First-principles data

CoAlO₃ (R3c), temperature: 300, mass of: Co, mass: 27.0; Boltzmann equation in r²SCAN, with Co's mass set to 27; relative coherence contribution to the lattice thermal conductivity at 300 K (BTE, r2SCAN, one element's mass changed) 0.39 %; four-phonon scattering fraction for heat-carrying modes at 300 K from the Boltzmann transport equation with r2SCAN and an altered atomic mass for one element 2.2 %; mean free path above which phonons carry half of the heat at 300 K (Boltzmann transport equation, r²SCAN, altered mass for one element) 89.7 nm; κ_ph,a (300 K, r2SCAN BTE, modified mass for one atomic species) 59.27 W m-1 K-1; r2SCAN lattice thermal conductivity κ_lat in the b direction at 300 K from the Boltzmann transport equation with one element's mass altered 59.27 W m-1 K-1; phonon thermal conductivity in the c direction at 300 K from the BTE with r2SCAN force constants and one element assigned a different mass 72.06 W m-1 K-1
MgHgTe2 (I-42d), temperature: 300, mass of: Hg, mass: 24.3; Boltzmann equation in r²SCAN+rVV10, with Hg's mass set to 24.3; relative coherence contribution to the lattice thermal conductivity at 300 K (BTE, r2SCAN, one element's mass changed) 7.48 %; four-phonon scattering fraction for heat-carrying modes at 300 K from the Boltzmann transport equation with r2SCAN and an altered atomic mass for one element 34.1 %; mean free path above which phonons carry half of the heat at 300 K (Boltzmann transport equation, r²SCAN, altered mass for one element) 45.6 nm; κ_ph,a (300 K, r2SCAN BTE, modified mass for one atomic species) 1.98 W m-1 K-1; r2SCAN lattice thermal conductivity κ_lat in the b direction at 300 K from the Boltzmann transport equation with one element's mass altered 1.98 W m-1 K-1; phonon thermal conductivity in the c direction at 300 K from the BTE with r2SCAN force constants and one element assigned a different mass 1.77 W m-1 K-1
Ag2In2TeS3 (C2), temperature: 300, mass of: In, mass: 69.7; Boltzmann equation in r²SCAN, with In's mass set to 69.7; relative coherence contribution to the lattice thermal conductivity at 300 K (BTE, r2SCAN, one element's mass changed) 13.90 %; four-phonon scattering fraction for heat-carrying modes at 300 K from the Boltzmann transport equation with r2SCAN and an altered atomic mass for one element 28.9 %; mean free path above which phonons carry half of the heat at 300 K (Boltzmann transport equation, r²SCAN, altered mass for one element) 22.4 nm; κ_ph,a (300 K, r2SCAN BTE, modified mass for one atomic species) 0.86 W m-1 K-1; r2SCAN lattice thermal conductivity κ_lat in the b direction at 300 K from the Boltzmann transport equation with one element's mass altered 0.66 W m-1 K-1; phonon thermal conductivity in the c direction at 300 K from the BTE with r2SCAN force constants and one element assigned a different mass 0.84 W m-1 K-1
AgZnGaTe3 (Cm), temperature: 300, mass of: Ag, mass: 23.0; Boltzmann equation in r²SCAN, with Ag's mass set to 23; relative coherence contribution to the lattice thermal conductivity at 300 K (BTE, r2SCAN, one element's mass changed) 1.01 %; four-phonon scattering fraction for heat-carrying modes at 300 K from the Boltzmann transport equation with r2SCAN and an altered atomic mass for one element 25.1 %; mean free path above which phonons carry half of the heat at 300 K (Boltzmann transport equation, r²SCAN, altered mass for one element) 108.0 nm; κ_ph,a (300 K, r2SCAN BTE, modified mass for one atomic species) 5.37 W m-1 K-1; r2SCAN lattice thermal conductivity κ_lat in the b direction at 300 K from the Boltzmann transport equation with one element's mass altered 6.46 W m-1 K-1; phonon thermal conductivity in the c direction at 300 K from the BTE with r2SCAN force constants and one element assigned a different mass 4.98 W m-1 K-1
Cu₂In₂Se₃S (C2), temperature: 300, mass of: Se, mass: 127.6; Boltzmann equation in r²SCAN+rVV10, with Se's mass set to 127.6; relative coherence contribution to the lattice thermal conductivity at 300 K (BTE, r2SCAN, one element's mass changed) 1.40 %; four-phonon scattering fraction for heat-carrying modes at 300 K from the Boltzmann transport equation with r2SCAN and an altered atomic mass for one element 18.5 %; mean free path above which phonons carry half of the heat at 300 K (Boltzmann transport equation, r²SCAN, altered mass for one element) 112.8 nm; κ_ph,a (300 K, r2SCAN BTE, modified mass for one atomic species) 5.68 W m-1 K-1; r2SCAN lattice thermal conductivity κ_lat in the b direction at 300 K from the Boltzmann transport equation with one element's mass altered 5.37 W m-1 K-1; phonon thermal conductivity in the c direction at 300 K from the BTE with r2SCAN force constants and one element assigned a different mass 5.59 W m-1 K-1